DFT results

We ran DFT (r2SCAN) on V3Rh2Ir (Ima2) and found that its unit cell volume (24 atoms) is 326.6 Å³. When full-Heusler Rh2MnSb (Fm-3m) is calculated with DFT (r2SCAN), the unit cell volume is 247.8 Å³ and the number of formula units Z is 4. We ran DFT (r2SCAN) on WB4 (tungsten tetraboride) (P6_3/mmc) and found that its unit cell volume (Z = 2) is 82.60 Å³. We ran DFT (r2SCAN) on Na3Li2Au3O4 (P1) and found that its unit cell volume (12 atoms) is 190.4 Å³. We ran DFT (r2SCAN) on BeCuAgSnTe4 (I-4) and found that its unit cell volume (16 atoms) is 457.3 Å³. When Li3Tl2Br5 (C2/m) is calculated with r2SCAN+rVV10, the unit cell volume (Z = 2) is 537.6 Å³. We ran DFT (PBEsol) on CsCl-type LaZn (Pm-3m) and found that its unit cell volume is 50.19 Å³ and its number of formula units Z is 1. When V3IrRh (Cmcm) is calculated with DFT (PBEsol), the unit cell volume (Z = 4) is 267.3 Å³ and the volume per atom is 13.37 Å³. We ran HSEsol on YHfNb2Ge2 (P4mm) and found that its unit cell volume (6 atoms) is 114.7 Å³. When K2Ni2O3 (I213) is calculated with r2SCAN+U, the unit cell volume (Z = 4) is 543.5 Å³. When Ag2GaO(BO3) (P-3) is calculated with DFT (r2SCAN), the unit cell volume is 564.5 Å³ and the number of atoms in the cell is 48. When CsPbSe3 (P-1) is calculated with PET-MAD-S 1.6+D3(BJ) (machine-learned potential), the unit cell volume (10 atoms) is 370.0 Å³. When NaAgS (Fddd) is calculated with DFT (r2SCAN), the unit cell volume is 1111 Å³ and the number of atoms in the cell is 48. When Cr2AgC (P-6m2) is calculated with DFT (r2SCAN), the unit cell volume is 100.8 Å³, the number of formula units Z is 2 and the volume per atom is 12.60 Å³. When ScFeRuCP (Cmc21) is calculated with DFT (PBEsol), the unit cell volume is 249.6 Å³ and the number of atoms in the cell is 20. We ran DFT (r2SCAN) on TiVMoMn (P4mm) and found that its unit cell volume (4 atoms) is 58.92 Å³. When Y3Pt2Zn3 (P-62m) is calculated with DFT (r2SCAN), the unit cell volume (Z = 1) is 168.1 Å³ and the volume per atom is 21.01 Å³. When Sr2PdI (P2_1/m) is calculated with PET-OMat-S (machine-learned potential), the unit cell volume (8 atoms) is 275.6 Å³. When Ba16TaP7O24N8 (Cm) is calculated with r2SCANh, the unit cell volume (Z = 2) is 1832 Å³. When monoclinic Dy2O3 (C2/m) is calculated with DFT (r2SCAN), the unit cell volume is 410.1 Å³, the number of atoms in the cell is 30 and the volume per atom is 13.67 Å³. When ZnCd2HgSe4 (Pmm2) is calculated with PBEsol+U, the unit cell volume is 213.4 Å³ and the number of formula units Z is 1. We ran PET-MAD-S 1.6 (machine-learned potential) on YRhC2 (Amm2) and found that its unit cell volume is 106.3 Å³ and its number of atoms in the cell is 8. We ran DFT (LDA) on ordered In0.5Ga0.5As0.5Sb0.5 (P4mm) and found that its unit cell volume (4 atoms) is 98.79 Å³. We ran DFT (r2SCAN) on TiWO4 (P2_1) and found that its unit cell volume (12 atoms) is 130.1 Å³ and its volume per atom is 10.84 Å³.